Crystal; Symmetry; Theory; Magnetic moment [μB/formula unit]
Ga2 Ir3 Zn1; P3̄m1, no. 164; r2SCAN meta-GGA; 0.00